Simulation summary

Ca2ZrVO6 (calcium zirconium vanadium oxide) (#14) by r2SCAN+U → minimum vanadium–oxygen bond distance d_min 1.90 Å, minimum zirconium–oxygen bond distance d_min 2.06 Å, minimum calcium–oxygen bond distance d_min 2.34 Å
Ni-Cu-Al compound NiCuAl3 (#156) by r²SCAN → phonon-limited resistivity at 300 K along the most conductive direction (r2SCAN, with any spin-orbit correction) 4.54 micro-ohm cm
CdNi4O8 (cadmium nickel oxide) (#166) by r2SCAN+U → separation of the two highest valence bands in the VBM spin channel 0.45 eV
PdAgAu (I4mm) by r²SCAN → imaginary part of the interband dielectric function at 0.5 eV 31, imaginary part of the interband dielectric function at 0.75 eV 13, imaginary part of the interband dielectric function at 1 eV 14, imaginary part of the interband dielectric function at 1.25 eV 16, imaginary part of the interband dielectric function at 1.5 eV 16, imaginary part of the interband dielectric function at 2 eV 15
ordered Hf0.5Ti1.5CN (#123) by HSE (remark: doubtful: it includes the strain energy of another functional's geometry) → formation energy from the elements -1.40 eV/atom
Bi3CoO7 (bismuth cobalt oxide) (#40), calculated at 300 K by r2SCAN+U → 50% thermal conductivity accumulation frequency at 100 nm grain size 47 cm^-1, 90% thermal conductivity accumulation frequency at 100 nm grain size 221 cm^-1
Th2NAsO (#156), (0001)-plane biaxial strain: +1% by r²SCAN → softest optical mode frequency at q = 0 (negative if unstable) 89.51 cm^-1, average high-frequency dielectric constant 8.544, n_avg (long-wavelength limit, mean over directions) 2.923
Cr2MnRu (Pmmm) by r²SCAN → modulus of the ruthenium nuclear quadrupole coupling e²Qq/h 20.0 MHz, frequency of the uppermost Ru NQR line 5.55 MHz
AgIn5Hf2(BO3)8 (#148) by r2SCAN, harmonic → softest optical mode frequency at the Γ point (r2SCAN, negative for an unstable mode) 38 cm^-1, highest q = 0 phonon frequency from the analytic part of the r2SCAN dynamical matrix 1264 cm^-1, r2SCAN minimum phonon frequency ω_min over cell-doubling modes (< 0 if imaginary) 17 cm^-1, largest-magnitude imaginary frequency in the r2SCAN phonon spectrum (shown as negative, 0 if none) 0 cm^-1, phonon cutoff frequency from r2SCAN 1392 cm^-1, mode-averaged phonon frequency ω_avg from the r2SCAN meta-GGA 517 cm^-1
LaCuS2 (P21/c) by r²SCAN → magnetic moment 0.00 μB per atom
Ta-Ru compound Ta2Ru (#139), (001) slab, film 9.7 angstroms in thickness by r2SCAN+SOC → theoretical band gap 0.00 eV
chalcopyrite In0.5Al0.5As, Sn_{In} by HSE (remark: further charges may be stable) → (1+/0) donor level above the valence band 1.64 eV, donor ionization energy (1+/0) 0.00 eV
Sc2Rh3Sn2 (R3m) by r²SCAN → theoretical band gap 0.00 eV
Na2NiCrF7 (Imma) by r2SCAN+U → shear modulus μ 37.4 GPa, E 94.8 GPa, Poisson's ratio (μ) 0.27, ρ_calc 3.55 g/cc, bulk modulus B 67.5 GPa, universal anisotropic index 0.16
AgTa/a-HfO2 stack by r2SCAN with HSE06 band edges (remark: a learned potential made the glass; doubtful) → p-type SBH 4.029 eV
Ni-Pt-Bi compound Ni2PtBi6 (#162) by r2SCAN+rVV10 → spectral reflectance R(λ) at 450 nm 69 %, spectral reflectance R(λ) at 550 nm 72 %, spectral reflectance R(λ) at 633 nm 70 %, spectral reflectance R(λ) at 650 nm 70 %
Sc6As5Te (#12) by r²SCAN → theoretical band gap 0.00 eV
rock-salt SrS (Fm-3m), interstitial H by r2SCAN+rVV10 with HSE06 band edges → emission bandwidth at 300 K for electron capture by a center of charge 0 0.51 eV
CsKSnO3 (cesium potassium tin oxide) (#15) by r²SCAN → cesium electric field gradient (Vzz) 10.9 ×10²¹ V/m², η of the EFG at Cs 0.61, modulus of the cesium nuclear quadrupole coupling e²Qq/h 0.904 MHz, frequency of the uppermost Cs NQR line 0.186 MHz, potassium electric field gradient (Vzz) 2.26 ×10²¹ V/m², η of the EFG at K 0.62
YCuS2(101) on top of Si(100), coincidence cell 2 by r2SCAN+rVV10 → shortest distance across the interface 2.21 Å, interface dipole potential step ΔV -0.636 eV
Cu3SeS2 (#166) by r²SCAN → degree of current spin polarization (negative when minority-spin dominated) 0.00 %, lowest plasma frequency ωp along any direction 2.60 eV, maximum directional plasma frequency ωp,max 4.52 eV, ρλ product 13.6 10⁻¹⁶ Ω m², minimum ρλ over the transport axes 10.7 10⁻¹⁶ Ω m², ρ0λ along the worst transport axis 28.7 10⁻¹⁶ Ω m²
Nd5V2O12 (neodymium vanadium oxide) (#12) by r²SCAN (remark: 4f moments left out; the magnetic order is undecided) → magnetic moment 0.00 μB per atom
SbSO (#139), -2% axial strain in the [110] direction by AM05 → softest optical mode frequency at q = 0 (negative if unstable) 45.56 cm^-1
Mn-Fe-Co compound MnFe2Co3 (#12) by MEAM (force field) → Hill shear modulus 61.17 GPa, VRH-averaged elastic modulus E 166.2 GPa, polycrystalline Poisson's ratio ν (Hill average) 0.358, isotropic aggregate VP 5.766 km s⁻¹, transverse elastic wave velocity in the polycrystal 2.708 km s⁻¹, ΘD (elastic) 403.3 K
Li6MnFe3(PO4)6 (#1) by r2SCAN+U → minimum phosphorus–oxygen bond distance d_min 1.51 Å, minimum iron–oxygen bond distance d_min 1.90 Å, minimum manganese–oxygen bond distance d_min 1.91 Å, minimum lithium–oxygen bond distance d_min 1.93 Å
ordered La3PSe1.5S0.5 (#12), (001) slab, S-terminated, with La beneath by r2SCAN+rVV10 → WF 3.26 eV
MnPd7Sb2 (manganese palladium antimonide) (#139) by r²SCAN → Sb 5p orbital occupancy per atom 3.2, Sb 5p-band center vs. EF (occupied states) -4.24 eV
Cs6IBr5 (#12) by r2SCAN+rVV10 shifted to the HSE06 gap → E_onset (direct absorption, α = 1/μm) 5.26 eV, theoretical onset energy in excess of the band gap Eg 0.06 eV, E_onset (direct absorption, α = 10/μm) 5.84 eV, direct optical absorption coefficient α at λ = 589 nm 0.00 per μm, ideal solar cell efficiency for a 0.5 μm thick absorber with direct absorption only 0.0 %
KI(100) covered by hexagonal BN(0001) by r2SCAN+rVV10 with HSE06 band edges → valence band offset ΔEv (positive if lower in the substrate) -0.998 eV, conduction band offset ΔEc (positive if lower in the substrate) -0.192 eV
B4 zinc oxide, N_{O}–Na_{Zn} center by HSE → spin magnetic moment in the +2 charge state 2 Bohr magnetons, spin magnetic moment in the -1 charge state 1 Bohr magnetons
ZrPt4Pd (Cmcm) by r2SCAN+SOC → theoretical band gap 0.00 eV
MnAl2Te4 (manganese aluminum telluride) (#82), calculated at 300 K by r2SCAN+rVV10 → wavenumber below which vibrational modes carry 50% of the heat current 33 cm^-1, wavenumber below which vibrational modes carry 90% of the heat current 74 cm^-1